Q: What does r²SCAN + spin-orbit coupling give for holes in Ag2Bi2O2SeS (P4mm) (remark: The undoped crystal's own electrons and holes change the coefficient by 10 μV/K or more up to 10¹⁸ per cm³ at 600 K and up to 10¹⁹ at 900 K, and the second set's often at heavier doping and lower temperature too. Those values, of which some even have their sign reversed, hang on the gap, and on giving electrons and holes the same relaxation time. r2SCAN usually makes a gap too narrow. HSE06 gives these bands a gap of 0.92 eV)?
A: The thermopower at 900 K for a doping level of 1e+18 cm⁻³ is -100 uV/K, the thermopower at 900 K for a doping level of 1e+19 cm⁻³ is 329 uV/K, the thermopower at 900 K for a doping level of 1e+20 cm⁻³ is 350 uV/K and the thermopower at 900 K for a doping level of 1e+21 cm⁻³ is 172 uV/K.

Q: What does r²SCAN + spin-orbit coupling give for conduction electrons in G-La$_2$Si$_2$O$_7$ (P2$_1$/c) (remark: The electrons are so heavy that they may hop rather than move in bands, which the calculation assumes)?
A: The thermopower at 900 K for a doping level of 1e+18 cm⁻³ is -871 uV/K, the thermopower at 900 K for a doping level of 1e+19 cm⁻³ is -673 uV/K, the thermopower at 900 K for a doping level of 1e+20 cm⁻³ is -474 uV/K and the thermopower at 900 K for a doping level of 1e+21 cm⁻³ is -276 uV/K.

Task: estimate the HSE06 + spin-orbit coupling result for holes in the valence band of rhombohedral SnTe.
Answer: thermopower at 900 K for a doping level of 1e+19 cm⁻³ 191 uV/K, thermopower at 900 K for a doping level of 1e+20 cm⁻³ 205 uV/K and thermopower at 900 K for a doping level of 1e+21 cm⁻³ 96 uV/K

Q: What does HSE06 + spin-orbit coupling give for holes in BiAlTeO6 (P312)?
A: The thermopower at 900 K for a doping level of 1e+18 cm⁻³ is 665 uV/K, the thermopower at 900 K for a doping level of 1e+19 cm⁻³ is 467 uV/K, the thermopower at 900 K for a doping level of 1e+20 cm⁻³ is 277 uV/K and the thermopower at 900 K for a doping level of 1e+21 cm⁻³ is 135 uV/K.